[HSE06 with spin-orbit coupling where it matters, over all directions] In2Se3 (space group Cmc21), carriers: electrons: CBM effective mass = 0.38 m0; vs experimental value: In2Se3 (phase not stated): electron mass 0.24 m_e
[r2SCAN] benitoite-type BaTiGe3O9: CBM effective mass = 2.00 m0
[r2SCAN+D3(BJ)] C4H12Si (space group Pnma), at 8 gigapascals: CBM effective mass = 0.58 m0
[r2SCAN] SrZn5Se6 (space group C2/m): CBM effective mass = 0.52 m0
[rVV10] C10H8Cl2CuI2N2 (space group P-1), +1% uniaxial strain parallel to [100] (remark: doubtful): CBM effective mass = 3.81 m0
[r2SCAN] Na2CeSbS4 (space group P2/m): CBM effective mass = 0.47 m0
[r2SCAN+D3(BJ)-ATM] ordered SrZr0.5Ti0.5O3 (space group Pm): CBM effective mass = 0.70 m0
[MS1] ordered GaAlSTe1.5Se0.5 (space group P1): CBM effective mass = 0.51 m0